Formula & Space group & Theory & Result \\
\hline
monoclinic C15H18ClNO & P21 & r2SCAN+rVV10 & electrons per atom (filled shells, N 2p) 3.4; band centre from the valence band top (filled shells, N 2p) -4.99 eV; electrons per atom (filled shells, Cl 3p) 5.1; band centre from the valence band top (filled shells, Cl 3p) -2.60 eV \\
orthorhombic Zr6WIr5 & Immm & r2SCAN & electrons per atom (filled shells, Zr 4d) 3.0; band centre from the Fermi level (filled shells, Zr 4d) -3.23 eV; electrons per atom (filled shells, W 5d) 5.2; band centre from the Fermi level (filled shells, W 5d) -1.92 eV; electrons per atom (filled shells, Ir 5d) 8.0; band centre from the Fermi level (filled shells, Ir 5d) -3.49 eV \\